We ran MS2 on VPtS$_2$Se$_2$ (P3m1, No. 156) (remark: another spin order may be lower) and found that its magnetic moment is 1.10 μB/formula unit.
We ran PBE on Ca$_4$LaAs$_3$ (I4/mcm, No. 140) and found that its magnetic moment is 0.00 μB/formula unit.
When VInPF$_6$ (P3, No. 143) is calculated with PBEsol+SOC (remark: another spin order may be lower), the magnetic moment is 3.00 μB/formula unit.
When K2Zr2O5 (Pnna) is calculated with r2SCAN, the magnetic moment is 0.00 μB/formula unit.
When CuBiVO$_4$ (P4$_3$22, No. 95) is calculated with r2SCAN (remark: another spin order may be lower), the magnetic moment is 1.00 μB/formula unit.
When post-perovskite CaRhO$_3$ is calculated with OFR2, the magnetic moment is 1.0 μB/formula unit.
We ran PBE+U on Ba3Cr2O5F2 (I4/mmm) and found that its magnetic moment is 0.00 μB/formula unit.
When Co$_7$Ni (Fm$\bar{3}$m, No. 225) is calculated with r2SCAN, the magnetic moment is 13.73 μB/formula unit.
We ran r2SCAN on Li$_4$BiCr$_3$O$_8$ (R$\bar{3}$m, No. 166) (remark: another spin order may be lower) and found that its magnetic moment is 8.99 μB/formula unit.
We ran HSE06 on Na2TaNbSe2S2 (P-6m2) and found that its magnetic moment is 0.00 μB/formula unit.
When Li$_2$Sn$_2$Te$_3$ (R$\bar{3}$m, No. 166) is calculated with r2SCAN+rVV10, the magnetic moment is 0.00 μB/formula unit.
When CsBe2(BO3)F2 (R32) is calculated with r2SCANh, the magnetic moment is 0.00 μB/formula unit.
We ran r2SCAN on Ni$_3$PdAg (C2/c, No. 15) (remark: another spin order may be lower) and found that its magnetic moment is 2.49 μB/formula unit.
We ran r2SCAN on W$_2$Si (Fddd, No. 70) and found that its magnetic moment is 0.00 μB/formula unit.
We ran HSE06+D3(BJ) on TiNb3SSe7 (Pm) (remark: doubtful: a missing or small moment may come from starting with too little spin, or none; another spin order may be lower) and found that its magnetic moment is 1.00 μB/formula unit.
When MgMnAs$_2$O$_7$ (P2$_1$/c, No. 14) is calculated with r2SCAN+U, the magnetic moment is 0.00 μB/formula unit.
When CoCuIn$_2$ (P4/mmm, No. 123) is calculated with LDA (remark: not the ground state), the magnetic moment is 0.50 μB/formula unit.
We ran r2SCAN on Ca4Sc2O5 (P-3m1) and found that its magnetic moment is 0.86 μB/formula unit.
We ran r2SCAN on MnCrGaO$_4$ (Imma, No. 74) (remark: another spin order may be lower) and found that its magnetic moment is 8.00 μB/formula unit.
When Mg2InSb2 (P-3m1) is calculated with r2SCAN, the magnetic moment is 0.00 μB/formula unit.
When NaCu$_2$GeO$_4$ (I$\bar{4}$2m, No. 121) is calculated with r2SCAN, the magnetic moment is 1.00 μB/formula unit.
We ran PBE on CaMn$_2$Pb$_2$ (I4/mmm, No. 139) (remark: not the ground state) and found that its magnetic moment is 7.40 μB/formula unit.
We ran PBE on LaPt$_2$Al$_3$ (P6/mmm, No. 191) and found that its magnetic moment is 0.00 μB/formula unit.
When NiAs-type CrSb (P6$_3$/mmc, No. 194) is calculated with revTPSS (remark: other calculations of this phase find no net moment), the magnetic moment is 2.78 μB/formula unit.